Simulation summary

Crystal	Space group	Case	Theory	Remark	Result
Ba4Nb2TeO12	R3m	at 300 K	DFT (r2SCAN)	-	size of cubic forces relative to harmonic forces in per cent for classical thermal motion 15; percent 4-phonon contribution to τ⁻¹ of heat-carrying phonons 10; tunnelling contribution as a percentage of thermal conductivity 18
PbGe2Cl6	C2/m	-	DFT-PBEsol	-	V/N 34.2 Å3/atom
ZnAuF5	P-1	electrons in the conduction band	HSE06+SOC	-	Seebeck coefficient S at T = 300 K and doping concentration 1e+18 cm⁻³ -675 uV/K; Seebeck coefficient S at T = 300 K and doping concentration 1e+19 cm⁻³ -477 uV/K; Seebeck coefficient S at T = 300 K and doping concentration 1e+20 cm⁻³ -282 uV/K; Seebeck coefficient S at T = 300 K and doping concentration 1e+21 cm⁻³ -114 uV/K
HfSn2GeO8	Cmmm	-	hybrid DFT (HSE06)	-	E_f -2.11 eV atom⁻¹
TaRhPd	I4mm	-	DFT (r2SCAN)	-	imaginary part of the interband dielectric function at 3 eV 27; imaginary part of the interband dielectric function at 5 eV 12
ordered TlGaS1.5Te0.5	P3m1	pressure: 0.5 GPa	rVV10	-	softest optical mode frequency at q = 0 (negative if unstable) 17.43 1/cm
In2O3	C2/m	-	DFT (r2SCAN)	-	static dielectric constant κ 15.5
Rb2TiMoN4	I-4	-	DFT (r2SCAN)	-	⟨V_Bader⟩(Rb) 25.5 Å³; ⟨V_Bader⟩(Ti) 8.9 Å³; ⟨V_Bader⟩(Mo) 11.9 Å³; ⟨V_Bader⟩(N) 19.0 Å³
BaSr3Cu4	P3m1	-	r2SCAN+rVV10	-	first-neighbor distance r(Cu–Cu) 2.48 Å; dNN(Sr–Cu) 3.17 Å; dNN(Ba–Cu) 3.28 Å
InAu2Sb	Pm	-	rMS-RPBEl	-	E_f -0.16 eV atom⁻¹
Mn4Co5Ga	R-3m	-	DFT (r2SCAN)	-	bulk modulus B0 179 GPa
AgBSe2	P2_1	-	hybrid DFT (HSE06)	-	computed direct gap Eg^dir 1.73 eV; computed Eg^SOC 1.68 eV
LaInHgS3	Cmcm	-	DFT (r2SCAN)	-	CBM effective mass 0.52 m_0
CsMnBiCl6	P312	-	hybrid DFT (HSE06)	-	computed largest energy gap near the Fermi level 4.572 eV; computed E_LUMO − E_HOMO 4.572 eV; largest local magnetic moment (spin contribution) 4.591 μ_B
ordered Sn0.5Ge0.5Te	R-3m	valence-band holes	HSE06+SOC	-	Seebeck coefficient S at T = 900 K and doping concentration 1e+18 cm⁻³ 70 uV/K; Seebeck coefficient S at T = 900 K and doping concentration 1e+19 cm⁻³ 185 uV/K; Seebeck coefficient S at T = 900 K and doping concentration 1e+20 cm⁻³ 225 uV/K; Seebeck coefficient S at T = 900 K and doping concentration 1e+21 cm⁻³ 97 uV/K
Pa2CH2	P-3m1	-	DFT (r2SCAN)	-	dNN(Pa–H) 2.30 Å; dNN(Pa–C) 2.50 Å
Co3PtNi2	P3m1	-	PBEsol+DMFT	-	largest long-lived d-shell local moment in the paramagnetic state 1.063 μ_B; largest equal-time local magnetic moment of any d shell 1.712 μ_B; quasiparticle mass renormalisation 2.403
Hf2TiS6	C2/m	holes	HSE06+SOC	-	Seebeck coefficient S at T = 900 K and doping concentration 1e+18 cm⁻³ 690 uV/K; Seebeck coefficient S at T = 900 K and doping concentration 1e+19 cm⁻³ 509 uV/K; Seebeck coefficient S at T = 900 K and doping concentration 1e+20 cm⁻³ 312 uV/K; Seebeck coefficient S at T = 900 K and doping concentration 1e+21 cm⁻³ 132 uV/K
P6_3/mmc Pt2B(0001)/Fm-3m Mg2Si(111) stack	-	-	r2SCAN+rVV10 with HSE06 band edges	this method failed a lab check: a barrier's change between two metals on one substrate	n-type SBH 0.05 eV; p-type SBH 0.49 eV
NaCaIrH6	P4/nmm	(001) biaxial strain, ε = -0.8%	DFT (r2SCAN)	-	computed minimum direct energy gap 3.780 eV
CoNiIr	Imm2	-	DFT (r2SCAN)	-	logarithmic volume derivative of the magnetic moment 1.54; B 240 GPa
Hf2As	Pnnm	-	DFT (r2SCAN)	-	E_f -0.90 eV atom⁻¹
Y2Zr3Zn2	R3m	-	DFT (r2SCAN)	-	orbital-resolved DOS at EF for Y 4d (eV⁻¹ per Y atom) 0.38; orbital-resolved DOS at EF for Zr 4d (eV⁻¹ per Zr atom) 0.35; orbital-resolved DOS at EF for Zn 3d (eV⁻¹ per Zn atom) 0.007
RbVBr3	P6_3cm	temperature: 300 K	r2SCAN+U+rVV10	-	size of cubic forces relative to harmonic forces in per cent for classical thermal motion 25; percent 4-phonon contribution to τ⁻¹ of heat-carrying phonons 23; tunnelling contribution as a percentage of thermal conductivity 25